Computed values

| Crystal | Symmetry | Method | Colour parameter L* | CIELAB a* | b* | Chroma in the CIE L*a*b* colour space |
|---|---|---|---|---|---|---|
| Zr3NiRhCuAl3 | #174 | DFT (r2SCAN) | 81 | -2 | 6 | 7 |